| Formula | Space group | System | Theory | Total spin moment ms of the cell [Bohr magnetons] | Largest local spin magnetic moment μ_spin [Bohr magnetons] |
|---|---|---|---|---|---|
| Mg₂GeO₄ | No. 227 | B_{Ge} center, site fraction 1/8 | PBEsol+D3(BJ) | 1 | 0.160 |
| Al₄GaPSb₄ | No. 8 | Al_{Sb}× center (next to 3 Al and 1 Ga), 30-atom host supercell | LDA | 0.001 | 0.000 |